Computed values

| Formula | Space group | experimental value | Functional | Result |
|---|---|---|---|---|
| MnPd2O6 | P-31m | - | r2SCAN+rVV10 | energy above hull 70 meV/atom; cohesive energy 4.23 eV/atom; density 6.13 g/cm³ |
| Cs2TlMoF6 | Fm-3m | density = 5.32 g/cm³ (elpasolite, powder) | r2SCAN+U | energy above hull 0.0 meV/atom; density 5.40 g/cm³; formation energy with spin-orbit coupling -2.759 eV/atom |
| Cs2Ga6Ge3S14 | P-3m1 | - | r2SCAN+rVV10 | energy above hull 0.0 meV/atom; cohesive energy 3.87 eV/atom; density 3.66 g/cm³ |
| Na2CeNpS4 | P2/m | - | DFT-r2SCAN | energy above hull 0.0 meV/atom; cohesive energy 4.80 eV/atom; density 4.67 g/cm³; formation energy with spin-orbit coupling -1.987 eV/atom |
| KAg2RhCl6 | R-3 | - | r2SCAN+rVV10 | energy above hull 39 meV/atom; cohesive energy 3.17 eV/atom; density 3.66 g/cm³ |
| V3OF11 | P2_1 | - | r2SCAN+U+rVV10 | energy above hull 5 meV/atom; density 3.43 g/cm³ |
| Tl2InCrCl6 | R-3 | - | r2SCAN+U+rVV10 | energy above hull 49 meV/atom; density 4.80 g/cm³; formation energy with spin-orbit coupling -1.183 eV/atom |
| BeBrCl | Ima2 | - | r2SCAN+rVV10 | energy above hull 12 meV/atom; cohesive energy 3.64 eV/atom; density 2.83 g/cm³ |